Simulation summary

At the PBE+D3(BJ) level, MoPBr [P63mc] shows a volume of the conventional unit cell (Z = 2) of 109.6 Å³.

At the PBE+U level, monoclinic VBi4Al7O18 [P2, no. 3] shows a volume of the conventional unit cell of 378.9 Å³, a number of formula units Z of 1 and a volume per atom of 12.63 Å³.

According to BEEF-vdW, tetragonal La2NbAsO8 [I-4m2, no. 119] has a volume of the conventional unit cell of 390.5 Å³ and a number of formula units Z of 2.

According to PET-OMat-S (machine-learned potential), orthorhombic CuZr [Cmcm, no. 63] has a volume of the conventional unit cell of 140.0 Å³ and a number of atoms in the cell of 8.

According to PET-MAD-S 1.6 (machine-learned potential), orthorhombic gallium orthotantalate [Pna21, no. 33] has a volume of the conventional unit cell (24 atoms) of 255.3 Å³.

At the DFT-PBEsol level, AlN [F-43m] shows a volume of the conventional unit cell of 83.89 Å³ and a number of atoms in the cell of 8.

At the rigid-ion Morse (force field) level, monoclinic ordered Mg2Si0.75Ge0.25O4 [Pm, no. 6] shows a volume of the conventional unit cell of 300.6 Å³ and a number of atoms in the cell of 28.

According to PET-OMat-S (machine-learned potential), gamma-YDS has a volume of the conventional unit cell of 290.3 Å³ and a number of atoms in the cell of 22.

At the rSCAN level, tetragonal Ba2TaOsO6 [P4/mmm, no. 123] (remark: doubtful) shows a volume of the conventional unit cell (Z = 1) of 134.3 Å³.

At the PET-OMat-S (machine-learned potential) level, 2H-carborundum shows a volume of the conventional unit cell of 42.01 Å³ and a number of formula units Z of 2.

According to SevenNet-l3i5 (machine-learned potential), Sn3Ge4S3Se4 [R3m] has a volume of the conventional unit cell (hexagonal axes, 42 atoms) of 1035 Å³ and a volume per atom of 24.64 Å³.

According to r²SCAN+rVV10, rhombohedral SrPbSe2 [R-3m, no. 166] has a volume of the conventional unit cell (hexagonal axes, 12 atoms) of 358.3 Å³.